## Bi2MgMnO6 (P21/c, No. 14)
r²SCAN+U results
number of electrons in occupied 6s states per Bi atom: 1.8
normalized first moment of the occupied Bi 6s projected density of states about the VBM: -8.67 eV
number of electrons in occupied 6p states per Bi atom: 1.3
normalized first moment of the occupied Bi 6p projected density of states about the VBM: -4.21 eV
number of electrons in occupied 3d states per Mn atom: 4.8
normalized first moment of the occupied Mn 3d projected density of states about the VBM: -4.47 eV

## ferroelectric tin hypothiodiphosphate
DFT (r2SCAN) results
number of electrons in occupied 5s states per Sn atom: 1.9
normalized first moment of the occupied Sn 5s projected density of states about the VBM: -4.87 eV
number of electrons in occupied 5p states per Sn atom: 1.6
number of electrons in occupied 3p states per P atom: 2.9
number of electrons in occupied 3p states per S atom: 4.5
normalized first moment of the occupied S 3p projected density of states about the VBM: -2.57 eV

## Ca2AlVO5 (Cm, No. 8)
r²SCAN+U results
number of electrons in occupied 3p states per Al atom: 0.7
normalized first moment of the occupied Al 3p projected density of states about the VBM: -5.59 eV
number of electrons in occupied 3d states per V atom: 3.2
normalized first moment of the occupied V 3d projected density of states about the VBM: -2.68 eV
number of electrons in occupied 2p states per O atom: 5.2
normalized first moment of the occupied O 2p projected density of states about the VBM: -4.44 eV

## Ba2AuIn7 (P4mm, No. 99)
DFT (r2SCAN) results
number of electrons in occupied 5p states per Ba atom: 6.0
occupied Ba 5p band centre relative to EF: -14.03 eV
number of electrons in occupied 5d states per Au atom: 9.6
occupied Au 5d band centre relative to EF: -4.71 eV
number of electrons in occupied 5s states per In atom: 1.2
occupied In 5s band centre relative to EF: -5.50 eV

## Cs2BaPb2S4 (C2/m)
r²SCAN+rVV10 results
number of electrons in occupied 6p states per Pb atom: 1.9
number of electrons in occupied 3p states per S atom: 5.0
normalized first moment of the occupied S 3p projected density of states about the VBM: -1.57 eV

## C14H14N4O3S (P21, No. 4)
r²SCAN+rVV10 results
number of electrons in occupied 2p states per C atom: 2.6
normalized first moment of the occupied C 2p projected density of states about the VBM: -5.28 eV
number of electrons in occupied 1s states per H atom: 0.6
normalized first moment of the occupied H 1s projected density of states about the VBM: -6.56 eV
number of electrons in occupied 2p states per O atom: 4.7
normalized first moment of the occupied O 2p projected density of states about the VBM: -3.17 eV

## Y3BiS6 (P21/m, No. 11)
DFT (r2SCAN) results
number of electrons in occupied 4d states per Y atom: 1.7
number of electrons in occupied 6s states per Bi atom: 2.0
normalized first moment of the occupied Bi 6s projected density of states about the VBM: -9.90 eV
number of electrons in occupied 6p states per Bi atom: 2.1
number of electrons in occupied 3p states per S atom: 4.8
normalized first moment of the occupied S 3p projected density of states about the VBM: -1.80 eV

## Au2Sb3Xe2F19 (P-1)
r²SCAN+rVV10 results
number of electrons in occupied 5p states per Xe atom: 5.6
normalized first moment of the occupied Xe 5p projected density of states about the VBM: -2.27 eV
number of electrons in occupied 2p states per F atom: 5.6
normalized first moment of the occupied F 2p projected density of states about the VBM: -3.53 eV

## La2PtSn2 (C2/m, No. 12)
DFT (r2SCAN) results
number of electrons in occupied 5s states per Sn atom: 1.4
occupied Sn 5s band centre relative to EF: -7.54 eV
number of electrons in occupied 5p states per Sn atom: 2.8
occupied Sn 5p band centre relative to EF: -2.40 eV

## La2Ni3PtSb4 (P-4m2, No. 115)
DFT (r2SCAN) results
number of electrons in occupied 5d states per Pt atom: 9.1
occupied Pt 5d band centre relative to EF: -3.70 eV
number of electrons in occupied 5s states per Sb atom: 1.6
occupied Sb 5s band centre relative to EF: -10.10 eV
number of electrons in occupied 5p states per Sb atom: 3.5
occupied Sb 5p band centre relative to EF: -3.85 eV

## Fe5(PO4)2(P2O7)2 (P21, No. 4)
r²SCAN+U results
number of electrons in occupied 3d states per Fe atom: 5.7
normalized first moment of the occupied Fe 3d projected density of states about the VBM: -6.72 eV
number of electrons in occupied 3p states per P atom: 1.1
normalized first moment of the occupied P 3p projected density of states about the VBM: -7.13 eV
number of electrons in occupied 2p states per O atom: 5.1
normalized first moment of the occupied O 2p projected density of states about the VBM: -4.86 eV

## AgBi3O6 (P2/m)
DFT (r2SCAN) results
number of electrons in occupied 4d states per Ag atom: 9.1
normalized first moment of the occupied Ag 4d projected density of states about the VBM: -4.67 eV
number of electrons in occupied 6s states per Bi atom: 1.8
normalized first moment of the occupied Bi 6s projected density of states about the VBM: -8.47 eV
number of electrons in occupied 6p states per Bi atom: 1.3
normalized first moment of the occupied Bi 6p projected density of states about the VBM: -3.75 eV

## HfAu (P4/nmm, No. 129)
DFT (r2SCAN) results
number of electrons in occupied 5d states per Hf atom: 3.1
occupied Hf 5d band centre relative to EF: -2.12 eV
number of electrons in occupied 5d states per Au atom: 9.5
occupied Au 5d band centre relative to EF: -5.27 eV

## Tb3Ir2Ge3 (Cmcm)
DFT (r2SCAN) results
number of electrons in occupied 5d states per Tb atom: 2.1
occupied Tb 5d band centre relative to EF: -2.60 eV
number of electrons in occupied 5d states per Ir atom: 8.1
occupied Ir 5d band centre relative to EF: -2.79 eV
number of electrons in occupied 4s states per Ge atom: 1.4
occupied Ge 4s band centre relative to EF: -9.03 eV

## Ir2CuB2 (I4/mmm, No. 139)
DFT (r2SCAN) results
number of electrons in occupied 5d states per Ir atom: 7.8
occupied Ir 5d band centre relative to EF: -3.81 eV
number of electrons in occupied 3d states per Cu atom: 9.7
occupied Cu 3d band centre relative to EF: -2.58 eV
number of electrons in occupied 2p states per B atom: 2.4
occupied B 2p band centre relative to EF: -5.84 eV

## Ni2CuZn5 (I4/mmm)
DFT (r2SCAN) results
number of electrons in occupied 3d states per Ni atom: 9.1
occupied Ni 3d band centre relative to EF: -1.77 eV
number of electrons in occupied 3d states per Cu atom: 9.8
occupied Cu 3d band centre relative to EF: -3.36 eV
number of electrons in occupied 3d states per Zn atom: 10
occupied Zn 3d band centre relative to EF: -7.79 eV

## Ni2TaGa (P63/mmc, No. 194)
DFT (r2SCAN) results
number of electrons in occupied 3d states per Ni atom: 8.8
occupied Ni 3d band centre relative to EF: -2.63 eV
number of electrons in occupied 5d states per Ta atom: 4.0
occupied Ta 5d band centre relative to EF: -2.98 eV
number of electrons in occupied 4s states per Ga atom: 1.2
occupied Ga 4s band centre relative to EF: -7.79 eV

## YMg6Ag2 (P4/mmm)
DFT (r2SCAN) results
number of electrons in occupied 4d states per Y atom: 2.2
occupied Y 4d band centre relative to EF: -1.57 eV
number of electrons in occupied 4d states per Ag atom: 9.8
occupied Ag 4d band centre relative to EF: -5.32 eV

## HfOSCl6 (P21/c, No. 14)
r²SCAN+rVV10 results
number of electrons in occupied 5d states per Hf atom: 2.0
normalized first moment of the occupied Hf 5d projected density of states about the VBM: -2.22 eV
number of electrons in occupied 2p states per O atom: 4.7
normalized first moment of the occupied O 2p projected density of states about the VBM: -4.29 eV
number of electrons in occupied 3p states per S atom: 2.4
normalized first moment of the occupied S 3p projected density of states about the VBM: -5.51 eV

## CaAu4In2Al (R-3m)
DFT (r2SCAN) results
number of electrons in occupied 3p states per Al atom: 2.3
occupied Al 3p band centre relative to EF: -4.73 eV

## Tl2SnClF5 (I4mm, No. 107)
r²SCAN+rVV10 results
number of electrons in occupied 6s states per Tl atom: 1.9
normalized first moment of the occupied Tl 6s projected density of states about the VBM: -2.14 eV
number of electrons in occupied 6p states per Tl atom: 0.4
normalized first moment of the occupied Tl 6p projected density of states about the VBM: -2.83 eV
number of electrons in occupied 5s states per Sn atom: 0.6
normalized first moment of the occupied Sn 5s projected density of states about the VBM: -6.54 eV

## C8H13N3O5 (P21, No. 4)
r²SCAN+rVV10 results
number of electrons in occupied 2p states per C atom: 2.5
normalized first moment of the occupied C 2p projected density of states about the VBM: -5.55 eV
number of electrons in occupied 1s states per H atom: 0.6
normalized first moment of the occupied H 1s projected density of states about the VBM: -5.56 eV
number of electrons in occupied 2p states per O atom: 4.7
normalized first moment of the occupied O 2p projected density of states about the VBM: -3.54 eV

## Sc6Rh5Pt (Cmmm, No. 65)
DFT (r2SCAN) results
number of electrons in occupied 3d states per Sc atom: 1.8
occupied Sc 3d band centre relative to EF: -2.85 eV
number of electrons in occupied 4d states per Rh atom: 8.4
occupied Rh 4d band centre relative to EF: -2.97 eV
number of electrons in occupied 5d states per Pt atom: 9.0
occupied Pt 5d band centre relative to EF: -4.22 eV

## TaVIrPt (Pmmm, No. 47)
DFT (r2SCAN) results
number of electrons in occupied 5d states per Ta atom: 4.0
occupied Ta 5d band centre relative to EF: -3.24 eV
number of electrons in occupied 3d states per V atom: 3.8
occupied V 3d band centre relative to EF: -1.98 eV
number of electrons in occupied 5d states per Ir atom: 7.9
occupied Ir 5d band centre relative to EF: -3.51 eV

## RbCdPuS3 (P21/m)
r²SCAN+rVV10 results
number of electrons in occupied 4p states per Rb atom: 6.0
normalized first moment of the occupied Rb 4p projected density of states about the VBM: -11.57 eV
number of electrons in occupied 4d states per Cd atom: 10
normalized first moment of the occupied Cd 4d projected density of states about the VBM: -9.46 eV
number of electrons in occupied 6d states per Pu atom: 2.1
number of electrons in occupied 5f states per Pu atom: 5.3

## BaIrZn2Ga (P4/mmm)
DFT (r2SCAN) results
number of electrons in occupied 5p states per Ba atom: 6.0
occupied Ba 5p band centre relative to EF: -14.39 eV
number of electrons in occupied 5d states per Ir atom: 8.4
occupied Ir 5d band centre relative to EF: -3.12 eV
number of electrons in occupied 3d states per Zn atom: 10
occupied Zn 3d band centre relative to EF: -7.30 eV

## LaAgGa6 (P4/mmm)
DFT (r2SCAN) results
number of electrons in occupied 4s states per Ga atom: 1.1
occupied Ga 4s band centre relative to EF: -6.74 eV
number of electrons in occupied 4p states per Ga atom: 2.1
occupied Ga 4p band centre relative to EF: -3.61 eV

## Y2MgIn3 (Fmmm)
DFT (r2SCAN) results
number of electrons in occupied 4d states per Y atom: 2.2
occupied Y 4d band centre relative to EF: -1.72 eV
number of electrons in occupied 5s states per In atom: 1.1
occupied In 5s band centre relative to EF: -6.06 eV
number of electrons in occupied 5p states per In atom: 2.5
occupied In 5p band centre relative to EF: -2.51 eV

## LiAm2RuO6 (P21/c, No. 14)
DFT (r2SCAN) results
number of electrons in occupied 6d states per Am atom: 1.2
normalized first moment of the occupied Am 6d projected density of states about the VBM: -4.60 eV
number of electrons in occupied 5f states per Am atom: 6.1
normalized first moment of the occupied Am 5f projected density of states about the VBM: -0.94 eV
number of electrons in occupied 4d states per Ru atom: 5.7
normalized first moment of the occupied Ru 4d projected density of states about the VBM: -4.62 eV

## C18H14N4OS (P21, No. 4)
r²SCAN+rVV10 results
number of electrons in occupied 2p states per C atom: 2.7
normalized first moment of the occupied C 2p projected density of states about the VBM: -5.66 eV
number of electrons in occupied 1s states per H atom: 0.7
normalized first moment of the occupied H 1s projected density of states about the VBM: -6.55 eV
number of electrons in occupied 2p states per O atom: 4.6
normalized first moment of the occupied O 2p projected density of states about the VBM: -3.60 eV

## SrRh2Zn (R-3m, No. 166)
DFT (r2SCAN) results
number of electrons in occupied 4d states per Rh atom: 8.6
occupied Rh 4d band centre relative to EF: -2.15 eV
number of electrons in occupied 3d states per Zn atom: 10
occupied Zn 3d band centre relative to EF: -7.00 eV

## RbLi2InBr6 (R-3, No. 148)
r²SCAN+rVV10 results
number of electrons in occupied 4p states per Rb atom: 6.0
normalized first moment of the occupied Rb 4p projected density of states about the VBM: -9.19 eV
number of electrons in occupied 5s states per In atom: 0.9
normalized first moment of the occupied In 5s projected density of states about the VBM: -5.28 eV
number of electrons in occupied 5p states per In atom: 1.5
number of electrons in occupied 4p states per Br atom: 5.5